Calculated properties

With r2SCAN, we obtain for AlCa5Si2 in I4/mcm a total spin moment per formula unit of 0.00 μB.

Calculations on SrRa2I6 in P-3m1 with r²SCAN+rVV10 yield a total spin moment per formula unit of 0.00 μB.

Calculations on CrSe in P63mc with LDA (remark: another spin order may be lower) yield a total spin moment per formula unit of 4.0 μB.

With r²SCAN+U, we obtain for NiLi3F6 in P1 (remark: the magnetic order is undecided) a total spin moment per formula unit of 1.0 μB.

With r²SCAN+U, we obtain for AuFeCs2F6 in I4/mmm a total spin moment per formula unit of 0.00 μB.

With LDA+U, we obtain for V4SnN2Se in P-6m2 (remark: another spin order may be lower) a total spin moment per formula unit of 2.44 μB.

Calculations on Hg2CdTe2S in Imm2 with r²SCAN+rVV10 yield a total spin moment per formula unit of 0.00 μB.

With r²SCAN+rVV10, we obtain for Rb2SbBrCl4 in I4mm a total spin moment per formula unit of 0.00 μB.

Calculations on RaS in Fm-3m with r2SCAN yield a total spin moment per formula unit of 0.00 μB.

Calculations on NbNF2 in P-3m1 with r²SCAN+rVV10 yield a total spin moment per formula unit of 0.00 μB.

With r2SCAN, we obtain for NiRh4Si2 in R-3m a total spin moment per formula unit of 1.41 μB.

With r2SCAN, we obtain for Pd2YSi2 in I4/mmm a total spin moment per formula unit of 0.00 μB.